r²SCAN+rVV10 predicts that triclinic C30H22N2S6 (P-1) has a hull distance of 162 meV per atom, a cohesive energy of 5.17 eV atom⁻¹ and a mass density of 1.62 g/cm^3.
DFT-r2SCAN gives orthorhombic CuScY (Pnma) a ħω_p of 1.91 eV, a root-mean-square Fermi velocity of 2.24 ×10⁵ m/s, an electrical resistivity times electron MFP of 33.1 ×10⁻¹⁶ Ω m², a lowest Drude plasma frequency of 1.45 eV, a maximum Drude plasma frequency of 2.55 eV and a ρλ product along the best axis of 19.3 ×10⁻¹⁶ Ω m².
DFT-r2SCAN gives monoclinic Al3Zn2Ca2 (C2/m) an unscreened free-carrier plasma energy ħω_p of 4.71 eV, a lowest of the three principal unscreened plasma energies of 4.10 eV, a lowest volume plasmon energy E_p of 12.71 eV, a plasmonic FOM (−Re ε/Im ε) at 633 nm of 0.28, a fraction of incident sunlight absorbed by an opaque specimen of 35 % and a daylight transmission at 10 nm thickness of 21 %.
DFT-HSE06 gives cubic ordered In0.75Al1.25O3 (Ia-3d) a calculated VBM–CBM gap of 4.22 eV.